formula & space group & theory & result & measured \\
\hline
B4YZr & P6/mmm & r2SCAN & elastic shear modulus 201 GPa; elastic modulus 453 GPa; ν 0.13; theoretical density 5.55 g/cm3; bulk modulus B 202 GPa; universal anisotropic index 0.07 & - \\
Br3NbSe & P2/c & r2SCAN+rVV10 & elastic shear modulus 6.2 GPa; elastic modulus 16.6 GPa; ν 0.34; theoretical density 4.83 g/cm3; bulk modulus B 16.1 GPa; universal anisotropic index 13 & - \\
Al3Ca2Mg & R-3m & r2SCAN & elastic shear modulus 40.1 GPa; elastic modulus 95.4 GPa; ν 0.19; theoretical density 2.27 g/cm3; bulk modulus B 51.4 GPa; universal anisotropic index 0.05 & - \\
BaFe2O8P2 & P1 & r2SCAN+U & elastic shear modulus 41.7 GPa; elastic modulus 106 GPa; ν 0.27; theoretical density 4.51 g/cm3; bulk modulus B 65.7 GPa; universal anisotropic index 0.94 & - \\
Fe6Ge6Tb & Immm & r2SCAN & elastic shear modulus 81 GPa; elastic modulus 200 GPa & - \\
Au4Ca3La3 & Amm2 & r2SCAN & elastic shear modulus 11.6 GPa; elastic modulus 32.3 GPa; ν 0.40; theoretical density 7.69 g/cm3; bulk modulus B 51.7 GPa; universal anisotropic index 1.7 & - \\
CaBiO(PO4) & P-1 & r2SCAN+rVV10 & elastic shear modulus 31 GPa; elastic modulus 79 GPa & - \\
Hf2MgN4Sc & Imma & r2SCAN & elastic shear modulus 170 GPa; elastic modulus 407 GPa; ν 0.20; theoretical density 8.84 g/cm3; bulk modulus B 223 GPa; universal anisotropic index 0.04 & - \\
schaurteite (Ca3Ge(SO4)2(OH)6·3H2O) & - & r2SCAN & elastic shear modulus 31.4 GPa; elastic modulus 79.6 GPa; ν 0.27; theoretical density 2.66 g/cm3; bulk modulus B 55.3 GPa; universal anisotropic index 0.27 & Ca3Ge(SO4)2(OH)6(H2O)3 (schaurteite, P-62c): density 2.64 g/cm³ (calculated from X-ray cell) \\
CrFeV6 & Cmmm & r2SCAN & elastic shear modulus 71.9 GPa; elastic modulus 188 GPa; ν 0.31; theoretical density 6.76 g/cm3; bulk modulus B 162 GPa; universal anisotropic index 0.69 & - \\
C2ScTc & P63/mmc & r2SCAN & elastic shear modulus 178 GPa; elastic modulus 437 GPa & - \\
AgNa2Sb & Cmcm & r2SCAN+rVV10 & elastic shear modulus 17.0 GPa; elastic modulus 42.5 GPa; ν 0.25; theoretical density 4.46 g/cm3; bulk modulus B 27.9 GPa; universal anisotropic index 1.2 & - \\
Mg11S16TiZn4 & I-42m & r2SCAN & elastic shear modulus 23 GPa; elastic modulus 61 GPa & - \\
BaNbCN & P4/nmm & r2SCAN & elastic shear modulus 41 GPa; elastic modulus 106 GPa & - \\
Zr3Pt3In2Al & Amm2 & r2SCAN & elastic shear modulus 70.2 GPa; elastic modulus 182 GPa; ν 0.30; theoretical density 10.8 g/cm3; bulk modulus B 150 GPa; universal anisotropic index 0.40 & - \\
Nb3Fe4B7 & Cmcm & r2SCAN & elastic shear modulus 194 GPa; elastic modulus 470 GPa; ν 0.21; theoretical density 7.28 g/cm3; bulk modulus B 273 GPa; universal anisotropic index 0.10 & - \\
CaAuSi & P-6m2 & r2SCAN & elastic shear modulus 32.6 GPa; elastic modulus 84.4 GPa; ν 0.30; theoretical density 6.72 g/cm3; bulk modulus B 55.8 GPa; universal anisotropic index 1.8 & - \\
Ag3Bi4La3 & I-43d & r2SCAN+rVV10 & elastic shear modulus 35.9 GPa; elastic modulus 91.0 GPa; ν 0.27; theoretical density 9.44 g/cm3; bulk modulus B 65.6 GPa; universal anisotropic index 0.04 & - \\
As2O7Zn2 & C2/c & r2SCAN & elastic shear modulus 40.8 GPa; elastic modulus 106 GPa; ν 0.30; theoretical density 4.84 g/cm3; bulk modulus B 80.9 GPa; universal anisotropic index 0.64 & - \\
BaMnSb2 & I4/mmm & r2SCAN+rVV10 & elastic shear modulus 30.1 GPa; elastic modulus 73.0 GPa; ν 0.21; theoretical density 5.96 g/cm3; bulk modulus B 42.1 GPa; universal anisotropic index 0.22 & - \\
La2PdPt2 & Immm & r2SCAN & elastic shear modulus 27.0 GPa; elastic modulus 74.3 GPa; ν 0.37; theoretical density 11.1 g/cm3; bulk modulus B 98.1 GPa; universal anisotropic index 0.32 & - \\
B2 CdGd & - & r2SCAN & elastic shear modulus 25.3 GPa; elastic modulus 66.1 GPa; ν 0.31; theoretical density 8.44 g/cm3; bulk modulus B 57.4 GPa; universal anisotropic index 2.1 & - \\
Al2GaHf3NiPd2 & Amm2 & r2SCAN & elastic shear modulus 76.7 GPa; elastic modulus 198 GPa; ν 0.29; theoretical density 10.3 g/cm3; bulk modulus B 157 GPa; universal anisotropic index 0.55 & - \\
NbRh & P4/mmm & r2SCAN & elastic shear modulus 80.7 GPa; elastic modulus 217 GPa; ν 0.35; theoretical density 10.4 g/cm3; bulk modulus B 237 GPa; universal anisotropic index 1.8 & - \\